First-principles data

DFT (r2SCAN) gives CsRbCd2P2 in P-3m1 a unit-cell volume of 188.8 Å³ and a number of formula units Z of 1.

DFT (r2SCAN) gives CaTi2WO8 in C2/m a cell volume (Z = 2) of 288.9 Å³.

DFT (PBE) predicts that Ba2PbSnO6 in P4/mmm has a cell volume V (Z = 1) of 156.2 Å³.

DFT (PBEsol) gives In10N2As5PSb2 in Pm a unit cell volume (20 atoms) of 526.8 Å³.

DFT (PBEsol) gives ordered Si0.5Ge0.25Sn0.25 in Cm a unit cell volume of 397.0 Å³ and a number of atoms in the cell of 16.

DFT (r2SCAN) predicts that Ca4Y2InO4 in I4/mmm has a unit cell volume (Z = 2) of 389.8 Å³.

DFT (r2SCAN) predicts that CaTaGe in P4/nmm has a conventional cell volume of 131.8 Å³ and a number of atoms in the cell of 6.

DFT (r2SCAN) gives ZnTiIr2 in Fm-3m a unit-cell volume of 224.8 Å³, a number of formula units Z of 4 and a volume per atom of 14.05 Å³.